Computed values

With r2SCAN+rVV10, we obtain for AgBi2O3F (P21/m) a vibrational free energy (50 K) of 41 meV/atom, a vibrational free energy (100 K) of 37 meV/atom, a vibrational free energy (200 K) of 18 meV/atom, a vibrational free energy (298 K) of -10 meV/atom, a vibrational free energy (600 K) of -137 meV/atom and a vibrational free energy (1000 K) of -363 meV/atom.
With r2SCAN+rVV10, we obtain for Mg2Cd3TeS4 (I-4m2) a vibrational free energy (50 K) of 34 meV/atom, a vibrational free energy (100 K) of 29 meV/atom, a vibrational free energy (200 K) of 9 meV/atom, a vibrational free energy (298 K) of -22 meV/atom, a vibrational free energy (600 K) of -157 meV/atom and a vibrational free energy (1000 K) of -396 meV/atom.